Computed values

Q: What does rev-vdW-DF2 give for MnSrCl$_4$ (space group P2/m)?
A: The unit cell volume is 160.1 Å³ and the number of atoms in the cell is 6.

Q: What does r²SCAN give for FeCu4Au5 (space group P4/mmm)?
A: The unit cell volume is 146.4 Å³ and the number of atoms in the cell is 10.

Q: What does r²SCAN give for Nb3Mn (space group P4/nmm) (remark: not the ground state)?
A: The unit cell volume (Z = 2) is 137.5 Å³.

Q: What does GGA-PBE give for cubic GaAs?
A: The unit cell volume is 191.7 Å³ and the number of atoms in the cell is 8.